Computed values

Calculations on MnMg3O4 in Cmmm, No. 65 with r2SCAN+U yield a K0 of 165 GPa.
Calculations on holes in breyite (CaSiO3) in P-1 with HSE06 + SOC yield a thermoelectric power at 300 K and a carrier density of 1e+18 cm⁻³ of 713 μV/K, a thermoelectric power at 300 K and a carrier density of 1e+19 cm⁻³ of 514 μV/K, a thermoelectric power at 300 K and a carrier density of 1e+20 cm⁻³ of 316 μV/K and a thermoelectric power at 300 K and a carrier density of 1e+21 cm⁻³ of 116 μV/K.
With PBEsol+DMFT at 600 K, paramagnetic, we obtain for V2SiO4 in Pnma, No. 62 a highest DMFT-calculated instantaneous local moment along the quantization axis of 3.02 μ_B, a largest long-lived local moment of the paramagnet along a single axis from dynamical mean-field theory of 2.95 μ_B and a DMFT band gap in the paramagnetic phase of 2.9 eV.
With HSEsol+SOC, we obtain for ordered Sn0.5Si2.5P4 in Pm, No. 6 (remark: doubtful: the cells may differ in a second way, such as a distortion that only some of them made, so their differences needn't come from the stated change) a calculated Eg^dir of 0.552 eV.